crystal & space group & system & method & remark & result \\
\hline
SrHg$_3$ & P6$_3$/mmc & - & DFT (r2SCAN) & - & phonon energy at 50% accumulation of the 77 K electrical resistivity 4.0 meV \\
Hf$_3$Pd$_4$Bi$_2$Sb$_2$ & I$\bar{4}$2m & - & DFT (r2SCAN) & - & pressure coefficient of the band gap dE_g/dP 18.3 meV/GPa; calculated band-gap deformation potential dE_g/d ln V -1.98 eV; calculated dE_g^dir/d ln V -1.78 eV; B 109 GPa \\
Ba$_2$V$_5$As$_5$ & I4/m & - & DFT (PBEsol) & - & V/N 21.0 Å3/atom \\
C4H4KN3O5 & P21/c & - & r2SCAN+rVV10 & - & E_above_hull 163 meV atom⁻¹; crystal binding energy relative to isolated atoms 4.90 eV/atom; density 1.96 g/cc \\
HgCdS2 & Pmn21 & - & r2SCAN+rVV10 & - & K/G 4.29; v$_l$ 3.63 km/s; transverse sound velocity 1.53 km/s; v$_m$ 1.73 km/s; Debye temperature 176 K; minimum phonon thermal conductivity 0.43 W/m-K \\
Cd2Ru2O7 & Fd-3m & - & DFT (r2SCAN) & - & magnetization M 0.00 μB per atom \\
CdTe & - & Cl$_{Te}$–V$_{Te}$ & hybrid DFT (HSE06) & the host may rearrange around Cl_Te–v_Te(-1); shallow levels aren't counted & lower limit of the stable charge-state range -1 e \\
Cs$_6$MgBr$_8$ & Fm$\bar{3}$m & - & r2SCAN+rVV10 & - & ΔH$_f$ -1.93 eV/atom \\
hexagonal close-packed Nb & - & - & r2SCAN+rVV10 & - & D(E) averaged from about 0.4 eV below to about 0.4 eV above E$_F$ 1.285 states/eV per atom \\
MgRhP & P21/c & - & r2SCAN+rVV10 & - & density 5.81 g/cc; energy relative to competing phases 55 meV atom⁻¹; crystal binding energy relative to isolated atoms 4.50 eV/atom; D(E$_F$) 0.21 per eV per atom \\
AgCSO3F3 & R-3 & - & r2SCAN+rVV10 and r2SCAN & - & ν of the strongest IR band 1189 1/cm; I$_{IR}$ of the strongest band 2272 km/mol; sum of IR intensities 3431 km/mol; maximum polar-mode LO frequency ω$_{LO}$ 1267 1/cm \\
GaBO$_3$(10$\bar{1}$4)/SrTiO$_3$(110) & - & - & r2SCAN+rVV10 & - & interfacial work of separation 1.59 J/m²; shortest interatomic distance across the interface 1.43 Å; potential step due to the interface dipole 1.25 eV \\
Fe$_2$C & Pnnm & - & DFT (r2SCAN) & - & bulk modulus B$_0$ 238 GPa \\
Na4Zr2Si3O12 & R-3c & - & DFT (r2SCAN) & - & number of electrons in occupied 4d states per Zr atom 1.8; band center ε_4d − E$_{VBM}$ of occupied Zr states -3.39 eV; number of electrons in occupied 3p states per Si atom 0.9; band center ε_3p − E$_{VBM}$ of occupied Si states -3.80 eV; number of electrons in occupied 2p states per O atom 5.1; band center ε_2p − E$_{VBM}$ of occupied O states -2.23 eV \\
(010)-oriented ZnInGeAs$_3$ surface & Cm & 6.1 Å thin film & DFT (PBEsol) & - & E$_{vac}$ − E$_{VBM}$ 4.91 eV \\
trigonal Si$_3$N$_4$(10$\bar{1}$0)/FeAs$_2$(010) & - & - & r2SCAN+rVV10 & - & interfacial work of separation 1.28 J/m²; shortest interatomic distance across the interface 1.94 Å; potential step due to the interface dipole -0.57 eV \\
ordered Mg$_{0.5}$Cd$_{0.5}$Te & R3m & point defect F$_{Te}$, at (0, 0, 0.37) on Wyckoff site 3a, growth optimized to form this defect & r2SCAN+rVV10 with HSE06 band edges & - & defect formation energy with E$_F$ halfway between the VBM and CBM 1.84 eV \\
K$_7$Cu$_3$O$_8$ & P$\bar{1}$ & - & DFT (r2SCAN) & - & average Bader volume of K 20.2 Å³; average Bader volume of Cu 13.2 Å³; average Bader volume of O 16.5 Å³ \\
Mo2GaC MAX phase & P63/mmc & - & PET-OMat-S (machine-learned potential) & - & V/N 13.4 Å3/atom \\
LaRh$_3$Pd$_2$ & P6/mmm & - & DFT (r2SCAN) & - & density 10.3 g/cc \\
LiBiSnTe$_3$ & P3m1 & - & r2SCAN+rVV10 & - & E_above_hull 15 meV atom⁻¹; crystal binding energy relative to isolated atoms 3.01 eV/atom; density 6.54 g/cc; heat of formation with spin-orbit effects included -0.449 eV/atom \\
WAlB MAB phase & - & - & DFT (r2SCAN) & - & W 5d partial density of states at the Fermi level per eV per W atom 0.40; Al 3p partial density of states at the Fermi level per eV per Al atom 0.080; B 2p partial density of states at the Fermi level per eV per B atom 0.051 \\
La2SiO5 & P21/c & - & DFT (r2SCAN) & - & square root of the per-axis mean-square displacement (MSD) of La at 298 K 0.073 Å; square root of the per-axis mean-square displacement (MSD) of Si at 298 K 0.070 Å; square root of the per-axis mean-square displacement (MSD) of O at 298 K 0.093 Å \\
Sr11CaSb9 & Iba2 & - & r2SCAN+rVV10 & - & DOS at the Fermi level 0.35 per eV per atom \\